HfLi₂N₂ (space group P3̄m1, #164); PET-OMat-S+D3(BJ) (machine-learned potential); cell volume (5 atoms) 48.24 Å³; volume per atom 9.648 Å³
AlF₈GaNa₂ (space group Amm2, #38); r2SCAN meta-GGA; cell volume 296.6 Å³; number of formula units Z 2